r2SCAN+rVV10 gives Hf₂AsSe₂ (R-3m, #166) a states at the Fermi level per eV per atom of its element (Hf 5d) of 0.50, a states at the Fermi level per eV per atom of its element (As 4s) of 0.009, a states at the Fermi level per eV per atom of its element (As 4p) of 0.070 and a states at the Fermi level per eV per atom of its element (Se 4p) of 0.13.
r²SCAN predicts that Ir₂Ti₆N (C2/m, #12) has a states at the Fermi level per eV per atom of its element (Ti 3d) of 1.01, a states at the Fermi level per eV per atom of its element (Ir 5d) of 0.22 and a states at the Fermi level per eV per atom of its element (N 2p) of 0.055.